Simulation summary

crystal	symmetry	method	result
Mg2Rh5ZnB2	P4/mbm	DFT (r2SCAN)	average Bader volume of Mg 5.3 Å3; average Bader volume of Rh 18.1 Å3; average Bader volume of Zn 11.2 Å3; average Bader volume of B 7.2 Å3
CsK2AcI6	R3	r2SCAN+rVV10	average Bader volume of Cs 41.4 Å3; average Bader volume of K 22.9 Å3; average Bader volume of Ac 27.5 Å3; average Bader volume of I 60.7 Å3
SrNiAs	I41md	DFT (r2SCAN)	average Bader volume of Sr 18.1 Å3; average Bader volume of Ni 18.4 Å3; average Bader volume of As 26.8 Å3
tetragonal Hf4ZrPd intermetallic	P4/mmm	DFT (r2SCAN)	average Bader volume of Hf 20.1 Å3; average Bader volume of Zr 22.5 Å3; average Bader volume of Pd 22.0 Å3
tetragonal RbCrF3 perovskite	-	r2SCAN+U	average Bader volume of Rb 23.4 Å3; average Bader volume of Cr 10.3 Å3; average Bader volume of F 14.3 Å3
Ce2CdN2Se2	P42/nmc	DFT (r2SCAN)	average Bader volume of Ce 18.0 Å3; average Bader volume of Cd 21.3 Å3; average Bader volume of N 12.6 Å3; average Bader volume of Se 31.9 Å3
monoclinic MgFeSi2O6	C2/c	r2SCAN+U	average Bader volume of Mg 5.0 Å3; average Bader volume of Fe 9.4 Å3; average Bader volume of Si 2.8 Å3; average Bader volume of O 15.2 Å3
Y3Mg3RhCuGa	P-6	DFT (r2SCAN)	average Bader volume of Y 17.6 Å3; average Bader volume of Mg 8.5 Å3; average Bader volume of Rh 38.1 Å3; average Bader volume of Cu 39.5 Å3; average Bader volume of Ga 37.9 Å3
monoclinic CaYb(CN2)I2	Cm	r2SCAN+rVV10	average Bader volume of Ca 13.8 Å3; average Bader volume of Yb 17.1 Å3; average Bader volume of C 6.6 Å3; average Bader volume of N 17.0 Å3; average Bader volume of I 51.4 Å3
Y2RhIr	P4/mmm	DFT (r2SCAN)	average Bader volume of Y 14.1 Å3; average Bader volume of Rh 24.9 Å3; average Bader volume of Ir 26.7 Å3
monoclinic Cs2Hg5 intermetallic	C2/m	DFT (r2SCAN)	average Bader volume of Cs 38.9 Å3; average Bader volume of Hg 36.2 Å3
Sr3NiRu2O9	P-3m1	r2SCAN+U	average Bader volume of Sr 15.7 Å3; average Bader volume of Ni 8.0 Å3; average Bader volume of Ru 9.4 Å3; average Bader volume of O 12.0 Å3